Computed values

r2SCAN+rVV10 run on Er7C2NI12 [P-1] finished: per-atom electron population of the occupied Er(5d) states = 1.7, normalized first moment of the occupied Er 5d projected density of states about the VBM = -2.63 eV, per-atom electron population of the occupied C(2p) states = 3.1, normalized first moment of the occupied C 2p projected density of states about the VBM = -2.98 eV, per-atom electron population of the occupied N(2p) states = 4.0, normalized first moment of the occupied N 2p projected density of states about the VBM = -2.73 eV
r²SCAN run on monoclinic Ti8GeSb2 [No. 12] finished: electronic density of states N(E_F) with SO coupling = 0.64 per eV per atom
r2SCAN+rVV10 run on WO3(001) [P4/nmm] on CdO(100) [Fm-3m] finished: work of separation = 0.372 J/m2, minimum interfacial distance = 2.43 Å, interfacial dipole energy = 1.73 eV
r²SCAN run on tetragonal Sc2CoPtC [No. 123] finished: ratio of absorption cross-section to particle volume for a small sphere suspended in water at wavelengths of 400 to 700 nm = 19 μm²/μm³, ratio of absorption cross-section to particle volume for a small sphere suspended in water at wavelengths of 700 to 1350 nm = 5.5 μm²/μm³
r²SCAN run on monoclinic BaAgRu2O8 [No. 12] finished: density ρ = 4.73 g cm⁻³
r²SCAN run on orthorhombic VWB3 [No. 63] finished: elastic shear modulus = 229 GPa, Young's modulus E = 556 GPa, Poisson's coefficient ν = 0.21, density ρ = 10 g cm⁻³, bulk modulus of elasticity = 322 GPa, universal anisotropy index (5G_V/G_R + K_V/K_R − 6) = 0.09
r²SCAN run on orthorhombic PrAsTe [No. 62], (101) surface plane (remark: 4f levels left out) finished: surface ionization potential = 4.20 eV
r2SCAN+rVV10 run on cubic Cs4PbGe3Br12 [No. 229] finished: mean atoms-in-molecules (AIM) charge on Cs = 0.87 e, mean atoms-in-molecules (AIM) charge on Pb = 1.15 e, mean atoms-in-molecules (AIM) charge on Ge = 1.01 e, mean atoms-in-molecules (AIM) charge on Br = -0.64 e
SevenNet-0 (machine-learned potential) run on orthorhombic Ba2SnF6 [No. 71] finished: min. optical phonon freq. at Γ (imag. as negative) = -134.5 1/cm
r2SCAN+rVV10 with HSE06 band edges run on ScAl3(110) [Pm-3m]/AgInS2(110) [I-42d] (remark: this method failed a lab check: a barrier's change between two metals on one substrate) finished: φ_Bn = -0.13 eV, φ_Bp = 1.58 eV
HSE06 run on melt-quenched amorphous HfO2, Co_i, averaged over sites (remark: this method failed its lab check; a learned potential made the glass) finished: charge-state transition level (2+/3+) referenced to the VBM = 1.10 eV, charge-state transition level (2+/3+) under the CBM = 4.55 eV, charge-state transition level (+/2+) referenced to the VBM = 3.43 eV, charge-state transition level (+/2+) under the CBM = 2.22 eV
r²SCAN run on orthorhombic YbNiGe [No. 62] finished: formation enthalpy = -0.70 eV/atom
r2SCAN+rVV10 run on Ta(110) on an Al2O3(0001) (corundum type) substrate (remark: this method failed a lab check: a work of adhesion's change between two substrates) finished: work of separation = 1.73 J/m2, effective work of adhesion min(W_sep, 2γ_metal) = 1.73 J/m2, wetting angle = 113 degrees
a calculation of effective masses (r2SCAN on HSE06's structure, without spin-orbit coupling) run on monoclinic Cu2CdGeTe3S [No. 8] finished: mean hole effective mass m_h* = 0.39 m_0, hole effective mass in the lightest direction = 0.16 m_0, hole effective mass in the heaviest direction = 1.77 m_0, hole DOS mass = 0.68 m_0, energy separation to the next band at the valence band maximum = 0.15 eV, smallest separation ΔE_min to the next band for near-edge hole states = 0.06 eV
r2SCAN+U+rVV10 run on orthorhombic Rb2CuBr2Cl2 [No. 64] finished: abs(C_Q) for Cu = 60.2 MHz, highest Cu NQR frequency = 30.1 MHz, EFG V_zz (Br) = 25.3 ×10²¹ V/m², EFG asymmetry (Br) = 0.15, abs(C_Q) for Br = 189 MHz, highest Br NQR frequency = 94.7 MHz
r2SCAN+rVV10 run on Imm2 Cu2GeTe3(010) on P63/mmc BaAgP(10-12) (remark: this method failed a lab check: work of separation) finished: work of separation = 1.08 J/m2
vdW-DF2 run on tetragonal Au2InGaTe4 [No. 121] (remark: without LO-TO splitting) finished: highest optical phonon frequency at Γ = 163 1/cm
PBEsol+D3 run on orthorhombic Cd5SeTe4 [No. 44], (100) surface plane, 9.1 Å thin film (remark: doubtful: it includes the strain energy of another functional's geometry) finished: surface formation energy = 0.43 J/m2
r²SCAN run on Zr2IrPt3Si4 [P-4m2] finished: imaginary part of the dielectric constant due to interband transitions at 3 eV = 17, imaginary part of the dielectric constant due to interband transitions at 5 eV = 9.2
r²SCAN run on orthorhombic TbBS3 [No. 33] finished: mean atoms-in-molecules (AIM) charge on Tb = 2.00 e, mean atoms-in-molecules (AIM) charge on B = 1.78 e, mean atoms-in-molecules (AIM) charge on S = -1.26 e
r2SCAN+U shifted to the HSE06 gap run on orthorhombic RbCdCrF6 [No. 74] finished: index of refraction for a-polarized light (589 nm) = 1.50, refractive index along the b axis at 589 nm = 1.52, refractive index along the c axis at 589 nm = 1.52
r²SCAN run on Ti4Ag3 [I4/mmm] finished: shortest Ti–Ti bond length = 2.79 Å, shortest Ag–Ag bond length = 2.90 Å
r2SCAN with HSE06 band edges run on 2-MnP4, S_P, Wyckoff position 2i (0.24, 0.83, 0.12) finished: zero-phonon line for hole capture in charge state 0 = 0.88 eV, lattice reorganization energy λ (h⁺ capture, initial q = 0) = 0.36 eV, avg. phonon energy (h⁺ capture at q = 0) = 37 meV, HR factor S, lower limit (h⁺ capture, charge state 0) = 9.7, classical activation energy for non-radiative capture of a hole by the defect with charge 0 = 0.18 eV, E_em (radiative h⁺ capture, initial charge 0) = 0.52 eV
r²SCAN run on orthorhombic Th4Sb3N4 [No. 38] finished: ħω_p = 2.94 eV, rms band velocity at the Fermi level = 7.48 ×10⁵ m/s, ρ_0 × λ = 45.0 ×10⁻¹⁶ Ω m², smallest principal plasma frequency = 0.45 eV, highest plasma frequency ω_p in any direction = 3.69 eV, resistivity–mean free path product along the best axis = 27.9 ×10⁻¹⁶ Ω m²